DFT (LDA) gives Pt2NiAl in P4/mmm, no. 123 (remark: doubtful: it includes the strain energy of another functional's geometry) an energy of mixing from NiPt and AlPt in the P4/mmm structure of -179.9 meV/atom.